Simulation summary

HgBa₂CuO₄ in P4/mmm, point defect Au_Cu, 1 in 4 / r2SCAN+rVV10 / near-Fermi-level density of states (DOS, window half-width ≈ 0.4 eV): 0.118 states/eV per atom
HfZr₂Ti₃Nb₃Pd₃ in Cmm2 / GGA-PBEsol / near-Fermi-level density of states (DOS, window half-width ≈ 0.4 eV): 0.942 states/eV per atom / polycrystalline shear modulus in the Voigt-Reuss-Hill approximation: 52.55 GPa / VRH Young's modulus: 141.3 GPa / highest zone-center phonon frequency of the computed cell: 255.4 cm-1 / formation energy referenced to the P4mm phases of HfTiNbPd and ZrTiNbPd: 0.175 meV atom⁻¹ / Poisson's ratio νH in the Hill approximation: 0.344
Zr4GeP2 in P21/m, neutral Zr vacancy (next to 2 Ge and 2 P), 28-atom cell / HSE12s / near-Fermi-level density of states (DOS, window half-width ≈ 0.4 eV): 0.440 states/eV per atom
Hf₃Te in I4̄ / r²SCAN / near-Fermi-level density of states (DOS, window half-width ≈ 0.4 eV): 0.602 states/eV per atom / polycrystalline shear modulus in the Voigt-Reuss-Hill approximation: 43.18 GPa / VRH Young's modulus: 115.9 GPa / C11: 177.6 GPa / C12: 108.5 GPa / C13: 78.86 GPa
Ti₂Nb₂WRu₃ in P4mm, P4mm order with 33% unlike pairs / r²SCAN / near-Fermi-level density of states (DOS, window half-width ≈ 0.4 eV): 0.540 states/eV per atom / relative energy taking the P4mm atomic ordering with 17% unlike-species pairs as zero: -12.14 meV atom⁻¹
BaAuSn in Pnma / HSE / near-Fermi-level density of states (DOS, window half-width ≈ 0.4 eV): 0.514 states/eV per atom
Zr₂Cr₃Si in P6₃/mmc, point defect Mn_Cr, 1 in 18 / GGA-PBEsol / near-Fermi-level density of states (DOS, window half-width ≈ 0.4 eV): 0.846 states/eV per atom
HfZrPtTe₄S₂ in Cm / OFR2 / near-Fermi-level density of states (DOS, window half-width ≈ 0.4 eV): 0.339 states/eV per atom